La₂Se₄Sr (Fd3̄m)
functional: r²SCAN
conventional cell volume: 2026 Å³
number of formula units Z: 8

full-Heusler Co₂GaMn
functional: PET-OMat-S (machine-learned potential)
cell volume (16 atoms): 184.3 Å³

AuMgZn₂ (I4̄m2)
functional: r²SCAN
unit cell volume (Z = 2): 127.0 Å³
volume per atom: 15.88 Å³

cubic GaMo₄Se₈
functional: SevenNet-l3i5 (machine-learned potential)
unit cell volume (52 atoms): 1094 Å³